DFT results

Our DFT code (r²SCAN) predicts that 10^17.63 cm⁻³ P-doped ZnTe from growth at 720 °C and anion share 1 has a log10 of the holes per cm³ of 18.83, an acceptor level of 0.0447 eV, a log10 of the compensating charge per cm³ of 12.4 and a supersaturation of -0.231 eV. VASP (PBEsol with hybrid band edges) gives 10^20.6 cm⁻³ Ta-doped WS2 from growth at 600 °C and anion share 0.6 a log10 of the holes per cm³ of 20.60 and a supersaturation of 0.280 eV. HSE (33% exact exchange) defect energies in mass action gives 10^19.1 cm⁻³ Li-doped ZnTe from growth at 800 °C and anion share 0.9 a log10 of the holes per cm³ of 18.93, a log10 of the compensating charge per cm³ of 18.11 and a supersaturation of -0.160 eV. HSE (33% exact exchange) defect energies in mass action predicts that Zn-doped (10^19.3 cm⁻³) GaP alloyed with 35% GaAs and grown at 1000 °C with an anion share of 0.45 has a log10 of the holes per cm³ of 19.30 and a supersaturation of -0.221 eV. VASP (PBEsol with hybrid band edges) predicts that ZnSe with 50% ZnTe, doped with 10^18 cm⁻³ P, grown at 600 °C with anion share 0.5 has a log10 of the holes per cm³ of 17.30, a log10 of the compensating charge per cm³ of 16.58, a log10 of the solubility per cm³ of 16.76 and a supersaturation of 0.410 eV. Our DFT code (r²SCAN) gives Cu2O, doped with 10^16.6 cm⁻³ Mg, grown at 880 °C with anion share 1 and 10^−1 bar of hydrogen, annealed at 700 °C (remark: hydrogen from H2 or its compound with the anion, whichever gives it the lower chemical potential) a log10 of the holes per cm³ of 20.26 and an acceptor level of 0.145 eV. VASP (PBEsol with hybrid band edges) gives 4H-SiC, doped with 10^18.5 cm⁻³ Al, grown at 1525 °C with anion share 0.8 a log10 of the holes per cm³ of 16.24, an acceptor level of 0.354 eV, a log10 of the compensating charge per cm³ of 14.55 and a supersaturation of -0.489 eV. HSE (33% exact exchange) defect energies in mass action gives 10^16.8 cm⁻³ P-doped CdTe from growth at 485 °C and anion share 0.42 a log10 of the holes per cm³ of 16.77, a log10 of the solubility per cm³ of 16.49 and a supersaturation of 0.0929 eV.